Computed values

TlBH4 [P4/nmm, #129]; DFT-r2SCAN; cell volume V: 142.6 Å³; number of formula units Z: 2
Ag6AsPS6 [R3, #146]; DFT-PBEsol; cell volume V (hexagonal axes, 42 atoms): 852.9 Å³
MnIr8 [I4/mmm, #139]; HSEsol; cell volume V: 247.3 Å³; number of formula units Z: 2; volume per atom: 13.74 Å³
cubic perovskite PbZrO3; DFT-PBEsol; cell volume V: 71.11 Å³; number of formula units Z: 1
MgZn2CdO4 [Pm, #6]; DFT-PBEsol; cell volume V: 103.1 Å³; number of formula units Z: 1
RbSbTeSe [P1, #1]; r²SCAN+rVV10; cell volume V (8 atoms): 296.3 Å³
Zr3Os2Cd2 [I4/mmm, #139]; DFT-PBEsol; cell volume V: 263.5 Å³; number of atoms in the cell: 14
AgSn [R-3m]; PET-OMat-S (machine-learned potential); cell volume V (hexagonal axes, 6 atoms): 136.7 Å³
La6Al2CO [Fm-3m, #225]; DFT-r2SCAN; cell volume V: 1078 Å³; number of atoms in the cell: 40
ordered Hf0.5Ti0.5O2 [Pc, #7]; DFT-PBEsol; cell volume V (12 atoms): 128.1 Å³
CaZnV2O7 [C2]; r²SCANh; cell volume V: 287.4 Å³; number of atoms in the cell: 22; volume per atom: 13.06 Å³
MoSe3 [Im-3, #204]; PET-OMAD-S (machine-learned potential); cell volume V: 679.0 Å³; number of atoms in the cell: 32; volume per atom: 21.22 Å³
Fr2CsScF6 [I4/m]; r²SCAN+SOC; cell volume V (Z = 2): 450.9 Å³; volume per atom: 22.54 Å³
HfZrNi2 [Amm2, #38]; SevenNet-l3i5 (machine-learned potential); cell volume V: 132.1 Å³; number of formula units Z: 2
ZnY2Pd3 [P4/mmm, #123]; r²SCAN+SOC; cell volume V: 113.8 Å³; number of formula units Z: 1
Sc4CoNi2Ir [R-3m, #166]; DFT-r2SCAN; cell volume V (hexagonal axes, 24 atoms): 384.5 Å³; volume per atom: 16.02 Å³